Simulation summary

[DFT-PBEsol] orthorhombic Hf₂Ir₃Ni₃ (Pmmm): unit cell volume = 111.0 Å³, number of atoms in the cell = 8
[MACE-MPA-0 (machine-learned potential)] orthorhombic Ba₃MgO₄ (Pmmm): unit cell volume = 153.6 Å³, number of atoms in the cell = 8
[PBEsol+U] cubic AgNi₄Sc (F4̄3m): unit cell volume = 304.6 Å³, number of atoms in the cell = 24, volume per atom = 12.69 Å³
[DFT-PBE] tetragonal NSW₄ (I4̄m2): unit cell volume (Z = 2) = 167.8 Å³
[DFT-HSE06] orthorhombic gallium vanadate (Pnc2): unit cell volume (Z = 2) = 116.8 Å³
[r2SCAN-L] tetragonal Ag₂AuMg₃ (P4/mmm): unit cell volume = 107.8 Å³, number of formula units Z = 1
[AM05] tetragonal CoIrSi₂Sr (I4̄m2): unit cell volume (Z = 2) = 166.8 Å³
[DFT-PBEsol] cubic Cd₃Nb₂Sb₄ (P4̄3m): unit cell volume (9 atoms) = 255.8 Å³
[r2SCAN+rVV10] rhombohedral Ga₂NiSb₃ (R3m): unit cell volume (hexagonal axes) = 443.7 Å³, number of atoms in the cell = 18
[r2SCAN+rVV10] rhombohedral HfHgO₃ (R3̄c): unit cell volume (hexagonal axes, Z = 6) = 387.6 Å³, volume per atom = 12.92 Å³
[DFT-r2SCAN] orthorhombic B₄OsYb (Cmmm): unit cell volume (Z = 4) = 239.3 Å³
[revTPSS] cubic AlCoNbNi (F4̄3m) (remark: doubtful: the cell isn't fully relaxed): unit cell volume (Z = 4) = 207.2 Å³, volume per atom = 12.95 Å³
[DFT-PBEsol] tetragonal Co₂Ge₂Y (I4/mmm): unit cell volume = 152.5 Å³, number of formula units Z = 2, volume per atom = 15.25 Å³
[DFT-HSE06] monoclinic scandium niobate (P2₁/c): unit cell volume = 141.6 Å³, number of atoms in the cell = 12
[DFT (LDA)] cubic NiPSc (F4̄3m): unit cell volume (Z = 4) = 172.6 Å³
[PBE+D3(BJ)] SbSeI (Pnma): unit cell volume (12 atoms) = 368.3 Å³